r²SCAN+rVV10 gives Rb2TcBr5Cl (space group I4mm) a volume of the unit cell of 551.3 Å³, a number of atoms in the cell of 18 and a volume per atom of 30.63 Å³.

PET-OMat-S (machine-learned potential) predicts that ordered Ta1.5Nb0.5Ni (space group Fmm2) has a volume of the unit cell of 375.9 Å³ and a number of atoms in the cell of 24.

LDA gives In2BP3 (space group I-4m2) a volume of the unit cell (Z = 2) of 234.4 Å³.

MACE-MPA-0 (machine-learned potential) gives zinc(II) selenide (space group Fm-3m) a volume of the unit cell of 153.9 Å³ and a number of formula units Z of 4.